Calculated properties

r2SCAN meta-GGA gives FeIr2Ge4 (space group C2/m) a unit cell volume (14 atoms) of 237.4 Å³.